Compound; Space group; Theory; Remark; Net moment [μB/formula unit]
NaCaAsO4; Pnma, #62; r²SCAN; -; 0.00
Mn2RhS6; C2/m, #12; r2SCAN+rVV10; -; 5.24
Y4TaN5; I4, #79; r²SCAN; -; 0.00
ScMn6Ge6; P6/mmm; PBE; other calculations of this phase find no net moment; 11.63
Hf4Ir2Pd2Sn2SbAs; Pm, #6; r²SCAN; -; 0.00
Mg4O; R-3m, #166; r²SCAN; -; 0.00
CsSrBr3; Cmcm, #63; PBE; -; 0.00
LiGaSe2; P-4m2, #115; r2SCAN+rVV10; -; 0.00
MnAl3; I4/mmm, #139; r²SCAN; -; 0.00
BiInO2; R-3m; r2SCAN+rVV10; -; 0.00
Gd3BWO9; P63, #173; PBE+U; -; 21.0
YFeC2; P4/nmm, #129; rVV10; another spin order may be lower; 0.94